When orthorhombic Nb2MoIn9 [Fmmm, #69] is calculated with PBEsol+DMFT, the electronic specific heat coefficient C_el/T is 23.40 mJ/(mol K²).
We ran PBEsol+DMFT on orthorhombic MgRuGa [Pmmm, #47] and found that its electronic specific heat coefficient C_el/T is 4.302 mJ/(mol K²).
We ran PBEsol+DMFT on trigonal Fe2Zn2Ge [P-3m1, #164] and found that its electronic specific heat coefficient C_el/T is 92.65 mJ/(mol K²).
We ran PBEsol+DMFT on hexagonal Ti2CuAl3(10-10) [P6_3/mmc, #194] (thickness t = 8.9 Å) and found that its electronic specific heat coefficient C_el/T is 21.822 mJ/(mol K²).
When tetragonal Cu2SiSe4 [I-42m, #121] is calculated with PBEsol+DMFT, the electronic specific heat coefficient C_el/T is 13.076 mJ/(mol K²).
When tetragonal MnFeAl4 [P4/mmm, #123] is calculated with PBEsol+DMFT, the electronic specific heat coefficient C_el/T is 32.592 mJ/(mol K²).
When orthorhombic GdPd2Ge2 [Fmmm, #69] is calculated with PBEsol+DMFT, the electronic specific heat coefficient C_el/T is 5.355 mJ/(mol K²).
We ran PBEsol+DMFT on cubic VRhSb(1 1 0) [F-43m, #216] (thickness t = 4.2 Å) and found that its electronic specific heat coefficient C_el/T is 25.116 mJ/(mol K²).
When tetragonal Sc2FeAl4Ge2 [I4/mmm, #139] is calculated with PBEsol+DMFT, the electronic specific heat coefficient C_el/T is 10.458 mJ/(mol K²).
We ran PBEsol+DMFT on trigonal NbMo2Se4Te2 [P3m1, #156] and found that its electronic specific heat coefficient C_el/T is 21.861 mJ/(mol K²).
We ran PBEsol+DMFT on FeCo2Rh [C2/m] and found that its electronic specific heat coefficient C_el/T is 52.04 mJ/(mol K²).
We ran PBEsol+DMFT on the (100) surface of HfVGa [P4/nmm] (3.7 Å film) and found that its electronic specific heat coefficient C_el/T is 14.754 mJ/(mol K²).
We ran PBEsol+DMFT on TiTaRuAl5 [P4/mmm] and found that its electronic specific heat coefficient C_el/T is 14.368 mJ/(mol K²).
When CuNi5Al2 [I4/mmm] is calculated with PBEsol+DMFT, the electronic specific heat coefficient C_el/T is 20.616 mJ/(mol K²).
When trigonal Ta2NbC3 [P-3m1, #164] is calculated with PBEsol+DMFT, the electronic specific heat coefficient C_el/T is 3.810 mJ/(mol K²).
When Co2NiPt3 [P3m1] is calculated with PBEsol+DMFT, the electronic specific heat coefficient C_el/T is 134.70 mJ/(mol K²).
We ran PBEsol+DMFT on orthorhombic La2Ni2GeAs [Amm2, #38] and found that its electronic specific heat coefficient C_el/T is 8.310 mJ/(mol K²).
We ran PBEsol+DMFT on orthorhombic TaTiC [Pmmn, #59] and found that its electronic specific heat coefficient C_el/T is 4.521 mJ/(mol K²).
We ran PBEsol+DMFT on Pd2Ag3 [R-3m] and found that its electronic specific heat coefficient C_el/T is 3.095 mJ/(mol K²).
We ran PBEsol+DMFT on Ru2B3 [P63/mmc] (+2.25% shear strain between [11-20] and [0001]) and found that its electronic specific heat coefficient C_el/T is 2.555 mJ/(mol K²).
We ran PBEsol+DMFT on tetragonal CoAu2Ni2 [I4mm, #107] and found that its electronic specific heat coefficient C_el/T is 77.20 mJ/(mol K²).
We ran PBEsol+DMFT on the (110) surface of Ta3VW2 [P4/mmm] (4.5 Å film) and found that its electronic specific heat coefficient C_el/T is 15.996 mJ/(mol K²).
When hexagonal Ta3NbN4 [P-6m2, #187] is calculated with PBEsol+DMFT, the electronic specific heat coefficient C_el/T is 0.648 mJ/(mol K²).
When rhombohedral Hf2ZrNbN4(11-20) [R-3m, #166] (thickness t = 4.7 Å) is calculated with PBEsol+DMFT, the electronic specific heat coefficient C_el/T is 14.408 mJ/(mol K²).
When TaMoN [P4/nmm] (-2% uniaxial strain along [001]) is calculated with PBEsol+DMFT, the electronic specific heat coefficient C_el/T is 1.884 mJ/(mol K²).
We ran PBEsol+DMFT on hexagonal Ti2Se3Te [P-6m2, #187] and found that its electronic specific heat coefficient C_el/T is 5.172 mJ/(mol K²).
When CoAl4Ni2Cu [P4mm] is calculated with PBEsol+DMFT, the electronic specific heat coefficient C_el/T is 14.840 mJ/(mol K²).
When Mo4CoGaS8 [F-43m] is calculated with PBEsol+DMFT, the electronic specific heat coefficient C_el/T is 59.29 mJ/(mol K²).
When hexagonal Sc2PtPdGa2 [P-6m2, #187] is calculated with PBEsol+DMFT, the electronic specific heat coefficient C_el/T is 5.958 mJ/(mol K²).
When cubic CaYRh2 [Fm-3m, #225] is calculated with PBEsol+DMFT, the electronic specific heat coefficient C_el/T is 3.332 mJ/(mol K²).
When orthorhombic HfMoWN3 [Imm2, #44] is calculated with PBEsol+DMFT, the electronic specific heat coefficient C_el/T is 8.382 mJ/(mol K²).
When Co2NiAl5 [R-3m] (at 1.5 GPa) is calculated with PBEsol+DMFT, the electronic specific heat coefficient C_el/T is 51.728 mJ/(mol K²).